## YMn2Ga2C (space group P4/mmm)
HSE06 results
volume of the unit cell (Z = 1): 92.40 Å³
volume per atom: 15.40 Å³

## CsCaSbCl6 (space group P312)
r2SCAN+D3(BJ)-ATM results
volume of the unit cell (Z = 1): 324.2 Å³

## ZrNb2CrC4 (space group R3m)
r2SCAN results
volume of the unit cell (hexagonal axes, 24 atoms): 267.5 Å³

## Ca3ZrO5 (space group Cmcm)
r2SCAN results
volume of the unit cell: 490.0 Å³
number of atoms in the cell: 36